Calculated properties

Within HSE06, TiO2(B) (space group C2/m, monoclinic) is found to have a unit cell volume (24 atoms) of 282.5 Å³ and a volume per atom of 11.77 Å³.

Within r2SCAN+rVV10, Hf2NF2 (space group P-3m1, trigonal) is found to have a unit cell volume of 62.15 Å³ and a number of atoms in the cell of 5.

Cu2GaScS4 (space group I-4, tetragonal) was studied in PBEsol, where its unit cell volume equals 308.6 Å³ and its number of formula units Z equals 2.

Si3C2 (space group Imm2, orthorhombic) was studied in PET-MAD-S 1.6 (machine-learned potential), where its volume of the conventional unit cell equals 246.5 Å³ and its number of atoms in the cell equals 20.

ordered Fe3Ge0.5Si0.5 (space group P4/mmm, tetragonal) was studied in r²SCAN, where its unit cell volume (8 atoms) equals 93.12 Å³ and its volume per atom equals 11.64 Å³.

Within PBEsol, willemite-II Si3N4 is found to have a volume of the conventional unit cell of 268.9 Å³, a number of formula units Z of 4 and a volume per atom of 9.605 Å³.

BaEu2Ir4Ge16 (space group I4/mmm, tetragonal) was studied in PBE+U, where its unit cell volume (46 atoms) equals 967.4 Å³ and its volume per atom equals 21.03 Å³.

CoRuNiSi6 (space group P3m1, trigonal) was studied in r²SCAN, where its unit cell volume (9 atoms) equals 120.5 Å³.

Within EAM (force field), Ag2Al (space group P4/nmm, tetragonal) is found to have a volume of the conventional unit cell of 101.0 Å³ and a number of atoms in the cell of 6.

SrCo4O8 (space group C2/m, monoclinic) was studied in r2SCAN+U, where its unit cell volume (26 atoms) equals 320.6 Å³ and its volume per atom equals 12.33 Å³.

Ti2V3Mn (space group R-3m, rhombohedral) was studied in r²SCAN, where its conventional cell volume (hexagonal axes, Z = 3) equals 254.7 Å³.

Within r²SCAN, Sr2MoO5 (space group Pna21, orthorhombic) is found to have a unit cell volume (64 atoms) of 883.2 Å³.